Calculated properties

* Nb2S2SeTe (space group P3m1): rev-vdW-DF2 unit-cell volume 130.1 Å³, number of formula units Z 1, volume per atom 21.69 Å³
* KBa3SbO6 (space group R-3c): r²SCAN unit-cell volume (hexagonal axes, Z = 6) 1150 Å³
* ThCr2Si2-type BaRh2As2 (space group I4/mmm): PBEsol conventional cell volume (Z = 2) 208.7 Å³, volume per atom 20.87 Å³
* Pt3Th (space group Pm-3m): r²SCAN volume of the conventional unit cell (4 atoms) 75.00 Å³
* Br2HTlV (space group Cmcm): HSE06 volume of the conventional unit cell 512.4 Å³, number of atoms in the cell 20, volume per atom 25.62 Å³
* RhSc3Zn2 (space group P4/mmm): SG4 unit-cell volume (6 atoms) 104.9 Å³
* NpO12Pu3Rb4 (space group I4/mmm): r²SCAN+U unit cell volume 640.8 Å³, number of formula units Z 2
* HfNi9V2 (space group P4/mmm): r²SCAN volume of the unit cell 138.6 Å³, number of formula units Z 1
* As2La4TaTe (space group P2/m): HSE12 conventional cell volume (Z = 1) 245.3 Å³
* PdPt6Ge (space group Fmmm): r²SCAN unit cell volume (32 atoms) 487.0 Å³
* ordered PbSe0.2Te0.8 (space group I4/mmm): PBEsol volume of the unit cell 649.4 Å³, number of atoms in the cell 20, volume per atom 32.47 Å³
* F2O2Ru (space group Cmce): HSE06+D3 unit cell volume 263.6 Å³, number of formula units Z 4
* Al9P (space group Cmcm): r²SCAN cell volume 1399 Å³, number of formula units Z 8, volume per atom 17.49 Å³
* MoPt3S8 (space group C2/m): r²SCAN+rVV10 conventional cell volume 452.0 Å³, number of atoms in the cell 24
* HgNi8O9 (space group R-3m): r²SCAN+U cell volume V (hexagonal axes, Z = 3) 533.0 Å³
* AsBa2Ga2PRh4 (space group Amm2): r²SCAN cell volume 421.1 Å³, number of formula units Z 2
* CuO2Zn (space group P3m1): PET-OMat-S (machine-learned potential) cell volume V 48.25 Å³, number of formula units Z 1
* ordered OsSe1.5Te0.5 (space group P3m1): PBE+D3(BJ) volume of the conventional unit cell (6 atoms) 127.3 Å³, volume per atom 21.22 Å³
* BrCd3I2P (space group Pm): r²SCAN+SOC unit cell volume 248.5 Å³, number of atoms in the cell 7
* PtTe5TiY (space group P1): r²SCAN+rVV10 unit-cell volume 1887 Å³, number of atoms in the cell 64
* hexagonal diamond Si (space group P63/mmc): PBEsol unit-cell volume (4 atoms) 80.43 Å³, volume per atom 20.11 Å³
* lead hafnate (space group C2/m): CHGNet 0.3.0 (machine-learned potential) conventional cell volume 312.5 Å³, number of atoms in the cell 20, volume per atom 15.62 Å³
* Hf2CoNi2Si4 (space group Imm2): PBE cell volume V 280.3 Å³, number of formula units Z 2
* MgO8V2Zn2 (space group C2/m): r²SCAN+D3(BJ)-ATM unit cell volume (26 atoms) 283.8 Å³
* double perovskite Ba2InO6Sb: r²SCAN cell volume V (Z = 4) 570.0 Å³, volume per atom 14.25 Å³
* Al3SbTe6 (space group P-31c): r²SCAN cell volume V 882.8 Å³, number of formula units Z 2
* WCuAl4 (space group I4/mmm): EAM (force field) volume of the conventional unit cell (Z = 2) 247.7 Å³, volume per atom 20.64 Å³
* Si15Sn (space group Amm2): GFN1-xTB (tight binding) volume of the conventional unit cell 718.8 Å³, number of formula units Z 2
* Be6NiZn (space group R-3m): r²SCAN volume of the conventional unit cell (hexagonal axes, 24 atoms) 212.8 Å³, volume per atom 8.865 Å³
* GaAlBSbP2 (space group C2): LDA volume of the unit cell 455.1 Å³, number of atoms in the cell 24
* Ge2S4Sn (space group C2/m): PBEsol volume of the unit cell 304.6 Å³, number of formula units Z 2, volume per atom 21.76 Å³
* Al2Fe2MnNi (space group Amm2): PBEsol volume of the conventional unit cell (12 atoms) 136.2 Å³, volume per atom 11.35 Å³